Task: estimate the r²SCAN result for Ti₂₄W₃₂C₃₉ (space group R3m).
Answer: magnetic moment 0.00 μB per formula unit

Task: estimate the PBE+U result for Ba2Mn5Ge3O18 (space group P-6) (remark: another spin order may be lower).
Answer: net moment per formula unit 15.01 μB

Task: estimate the r²SCAN result for TiMn₂GaC₂ (space group P6₃/mmc).
Answer: magnetic moment per formula unit 0.00 μB

Task: estimate the r²SCAN result for MgSe (space group Cmc2₁).
Answer: total spin moment 0.00 μB/formula unit

Task: estimate the r2SCAN+rVV10 result for TaV₂S₆ (space group R-3) (remark: another spin order may be lower).
Answer: magnetic moment 3.00 μB per formula unit

Q: What does GGA-PBE give for Zr₂O₃ (space group Pnma)?
A: The magnetic moment is 0.00 μB/formula unit.

Task: estimate the r²SCAN result for O3-NaTiO₂ (remark: the magnetic order is undecided).
Answer: total magnetic moment per formula unit 0.00 μB

Task: estimate the GGA-PBEsol result for MnFeRhSi (space group F-43m) (remark: other calculations of this phase find no net moment).
Answer: magnetic moment 4.00 μB/formula unit

Q: What does GGA-PBEsol give for antiperovskite MgNi₃C?
A: The net magnetic moment is 0.00 μB/formula unit.

Task: estimate the optB88-vdW+SOC result for Cr₃FeS₄ (space group I-42m) (remark: doubtful; another spin order may be lower).
Answer: net magnetic moment per formula unit 7.89 μB

Task: estimate the r²SCAN result for Sc2PtSn (space group Pmn21).
Answer: total magnetic moment 0.00 μB/formula unit

Task: estimate the HSE06 result for LiSr₂PdH₅ (space group P4/mmm).
Answer: magnetic moment per formula unit 0.00 μB